Computed values

[DFT (LDA)] AlBN2 [P3m1, #156]: direction-averaged optical dielectric constant = 4.874, n∞ (orientational average) = 2.208, Δn (ne − no) = 0.007
[optB86b-vdW] GeICl4 [P-1, #2]: formation energy from the elements = -0.87 eV/atom
[PBE+D3(BJ)] Ga3P2As [Imm2, #44]: directional harmonic mean hole mass ⟨1/mh*⟩⁻¹ = 0.198 mₑ
[PBE+D3(BJ)] Cd6SeSTe4 [P3, #143]: directional harmonic mean hole mass ⟨1/mh*⟩⁻¹ = 0.157 mₑ, modulus of rigidity (Hill average) = 13.22 GPa, polycrystalline Young's modulus (Hill) = 36.13 GPa, maximum zone-centre vibrational frequency of the computational cell = 260.1 cm-1, mixing enthalpy with respect to P31m Cd3SeTe2 and P31m Cd3STe2 = -0.650 meV atom⁻¹, Poisson's ratio from the Hill-averaged bulk and shear moduli = 0.366
[r²SCAN+rVV10] In2Ge2O7 [Fd-3m]: formation energy from the elements = -1.92 eV/atom
[hybrid DFT (HSE06)] MgBaK2As2 [Pmc21, #26]: calculated VBM–CBM gap = 1.12 eV
[hybrid DFT (HSE06)] TaZr2YO8 [P2/c, #13]: calculated direct band gap = 5.01 eV, calculated band gap with SOC = 4.98 eV, mass per unit volume = 6.82 g/cc, formation energy with respect to competing phases = 56 meV atom⁻¹
[DFT (r2SCAN)] LaOsSi3 [I4mm]: mass per unit volume = 7.48 g/cc, formation energy with respect to competing phases = 3 meV atom⁻¹, cohesive energy of the solid = 5.88 eV/atom, density of states at the Fermi level = 0.37 per eV per atom
[optB86b-vdW] Na3PS4 (sodium tetrathiophosphate) [I-43m, #217]: formation energy from the elements = -0.95 eV/atom
[DFT (r2SCAN)] CaZn(SCN)4 [I-4]: mass per unit volume = 2.02 g/cc, formation energy with respect to competing phases = 282 meV atom⁻¹, cohesive energy of the solid = 4.86 eV/atom
[PET-OMat-S (machine-learned potential)] Ba3HfSn2S9 [Cmmm]: frequency of the lowest Γ-point optical mode (negative values denote imaginary frequencies) = -83.79 cm-1
[PET-OMat-S (machine-learned potential)] AlCuAg [P3m1, #156]: formation energy from the elements = -0.02 eV/atom
[DFT-PBEsol] perovskite AlTi3C: frequency of the lowest Γ-point optical mode (negative values denote imaginary frequencies) = 227.1 cm-1
[DFT-PBEsol] MoWCSi [Pmm2, #25]: frequency of the lowest Γ-point optical mode (negative values denote imaginary frequencies) = 116.4 cm-1
[r²SCAN] MoS2 doped to 10^19.6 cm⁻³ with tantalum, grown at 1000 °C in 10^−4 bar of hydrogen with the anion chemical potential a fraction 0.8 of the way from the anion-poor to the anion-rich limit, and subsequently annealed at 675 °C (remark: hydrogen from H2 or its compound with the anion, whichever gives it the lower chemical potential): log10 of the hole concentration in cm⁻³ = 19.21, log10 concentration at the solubility limit (at./cm³) = 20.81, thermodynamic supersaturation = -0.756 eV
[PET-MAD-S 1.6 (machine-learned potential)] Mo3WN4 [P-3m1, #164], under uniaxial strain of -2.25% in the [0001] direction: E(ε) − E(0) = 7.721 meV atom⁻¹, tension-positive uniaxial stress = -10.92 GPa